1. SrLa2Bi2O2 [I4/mmm]: DFT (r2SCAN) shear modulus 22 GPa, Young's modulus 58 GPa
2. La₄N₂SeS₂ [#12]: r²SCAN+rVV10 shear modulus 24.0 GPa, Young's modulus 60.9 GPa, Poisson ratio 0.27, density 5.40 g/cm³, hydrostatic bulk modulus 29.9 GPa, universal anisotropy index 4.2
3. ScV₄Ru₅ [#123]: DFT (r2SCAN) shear modulus 96.6 GPa, Young's modulus 253 GPa, Poisson ratio 0.31, density 8.97 g/cm³, hydrostatic bulk modulus 224 GPa, universal anisotropy index 0.02
4. SiB₂O₅ [#152]: r²SCAN+rVV10 shear modulus 37 GPa, Young's modulus 84 GPa
5. Cu2ZnInS4 [I-42m]: DFT (r2SCAN) shear modulus 26.5 GPa, Young's modulus 71.4 GPa, Poisson ratio 0.35, density 4.57 g/cm³, hydrostatic bulk modulus 77.8 GPa, universal anisotropy index 1.1
6. BaLaGa₃O₇ [#35]: DFT (r2SCAN) shear modulus 44.5 GPa, Young's modulus 117 GPa, Poisson ratio 0.31, density 5.49 g/cm³, hydrostatic bulk modulus 104 GPa, universal anisotropy index 0.26
7. LaSnBi [#63]: DFT (PBEsol) shear modulus 34 GPa, Young's modulus 86 GPa
8. SrCuIn2 [Cmcm]: DFT (r2SCAN) shear modulus 26.5 GPa, Young's modulus 66.8 GPa, Poisson ratio 0.26, density 6.42 g/cm³, hydrostatic bulk modulus 44.1 GPa, universal anisotropy index 0.79
9. CaYCu2Ge2 [P-3m1]: DFT (r2SCAN) shear modulus 40.4 GPa, Young's modulus 103 GPa, Poisson ratio 0.27, density 5.57 g/cm³, hydrostatic bulk modulus 67.8 GPa, universal anisotropy index 1.1
10. Cu3MgV4O14 [P1]: r²SCAN+U shear modulus 31 GPa, Young's modulus 82 GPa
11. K4UO5 [P-1]: DFT (r2SCAN) shear modulus 23.9 GPa, Young's modulus 60.5 GPa, Poisson ratio 0.27, density 4.39 g/cm³, hydrostatic bulk modulus 43.0 GPa, universal anisotropy index 0.60
12. Ho2CdH2 [I4/mmm]: DFT (r2SCAN) shear modulus 45 GPa, Young's modulus 113 GPa
13. cesium hexafluorotitanate [#225]: DFT (r2SCAN) shear modulus 6.4 GPa, Young's modulus 17.0 GPa, Poisson ratio 0.34, density 3.85 g/cm³, hydrostatic bulk modulus 17.4 GPa, universal anisotropy index 0.00; vs measured: Cs2TiF6 (P-3m1): density = 4.1 g/cm³
14. NaBaZnAlSe₄ [#125]: r²SCAN+rVV10 shear modulus 24 GPa, Young's modulus 61 GPa
15. Fe5Co3 [Im-3m]: DFT (r2SCAN) shear modulus 122 GPa, Young's modulus 306 GPa
16. Ca3Ni8Cu [R-3m]: DFT (r2SCAN) shear modulus 50.8 GPa, Young's modulus 132 GPa, Poisson ratio 0.30, density 6.30 g/cm³, hydrostatic bulk modulus 110 GPa, universal anisotropy index 0.19
17. Ti4MnIr3 [I4/mmm]: DFT (r2SCAN) shear modulus 70.3 GPa, Young's modulus 191 GPa, Poisson ratio 0.36, density 11.8 g/cm³, hydrostatic bulk modulus 221 GPa, universal anisotropy index 1.8
18. In₃(PO₄)₂ [#220]: DFT (r2SCAN) shear modulus 23.6 GPa, Young's modulus 64.1 GPa, Poisson ratio 0.36, density 5.10 g/cm³, hydrostatic bulk modulus 74.5 GPa, universal anisotropy index 0.73; vs measured: In3(PO4)2 (cubic): density = 5.12 g/cm³ (calculated from X-ray cell)
19. manganese thiogallate [#82]: DFT (r2SCAN) shear modulus 24.4 GPa, Young's modulus 61.9 GPa, Poisson ratio 0.27, density 3.50 g/cm³, hydrostatic bulk modulus 44.3 GPa, universal anisotropy index 1.1; vs measured: MnGa2S4 (α, C2/c): density = 3.6 g/cm³ (X-ray density)
20. CaY₂VO₆ [#1]: r²SCAN+U shear modulus 62.3 GPa, Young's modulus 162 GPa, Poisson ratio 0.30, density 4.66 g/cm³, hydrostatic bulk modulus 129 GPa, universal anisotropy index 0.35
21. Y₄SbS₂ [#63]: DFT (r2SCAN) shear modulus 41.6 GPa, Young's modulus 107 GPa, Poisson ratio 0.28, density 5.18 g/cm³, hydrostatic bulk modulus 81.2 GPa, universal anisotropy index 0.55
22. orthorhombic perovskite potassium calcium fluoride: DFT (r2SCAN) shear modulus 24.2 GPa, Young's modulus 62.9 GPa, Poisson ratio 0.30, density 2.73 g/cm³, hydrostatic bulk modulus 52.8 GPa, universal anisotropy index 0.30; vs measured: KCaF3 (Pnma): density = 2.67 g/cm³ (single crystal, laser host, lightly Yb-doped)
23. HoCoIn₅ [#123]: DFT (r2SCAN) shear modulus 40.7 GPa, Young's modulus 104 GPa, Poisson ratio 0.28, density 8.69 g/cm³, hydrostatic bulk modulus 78.3 GPa, universal anisotropy index 0.07
24. BaCuO₂(O₂) [#2]: r²SCAN+U shear modulus 17 GPa, Young's modulus 46 GPa
25. BaBe2Si2O7 [Pnma]: DFT (r2SCAN) shear modulus 65.9 GPa, Young's modulus 160 GPa, Poisson ratio 0.21, density 4.01 g/cm³, hydrostatic bulk modulus 92.6 GPa, universal anisotropy index 0.11; vs measured: BaBe2Si2O7 (barylite, Pna21): density = 4.038 g/cm³ (calculated from X-ray cell)
26. Ti₆ON₂ [#58]: DFT (r2SCAN) shear modulus 116 GPa, Young's modulus 294 GPa
27. La₃MnGa₃ [#12]: DFT (r2SCAN) shear modulus 26.6 GPa, Young's modulus 68.0 GPa, Poisson ratio 0.28, density 6.25 g/cm³, hydrostatic bulk modulus 50.9 GPa, universal anisotropy index 0.90
28. CuZnPdO4 [Imma]: DFT (r2SCAN) shear modulus 52.8 GPa, Young's modulus 143 GPa, Poisson ratio 0.36, density 6.52 g/cm³, hydrostatic bulk modulus 168 GPa, universal anisotropy index 0.61
29. cesium thorate [#12]: r²SCAN+rVV10 shear modulus 24 GPa, Young's modulus 63 GPa
30. C₁₁H₁₁CdN₃O₈ [#2]: r²SCAN+rVV10 shear modulus 7.3 GPa, Young's modulus 19.5 GPa, Poisson ratio 0.34, density 2.15 g/cm³, hydrostatic bulk modulus 16.0 GPa, universal anisotropy index 10
31. Cu₂ZnSiSe₂S₂ [#5]: DFT (r2SCAN) shear modulus 34.7 GPa, Young's modulus 90.9 GPa, Poisson ratio 0.31, density 4.73 g/cm³, hydrostatic bulk modulus 79.6 GPa, universal anisotropy index 0.75
32. TlBi₂Cl₇ [#2]: r²SCAN+rVV10 shear modulus 8.7 GPa, Young's modulus 22.8 GPa, Poisson ratio 0.31, density 5.07 g/cm³, hydrostatic bulk modulus 19.9 GPa, universal anisotropy index 0.91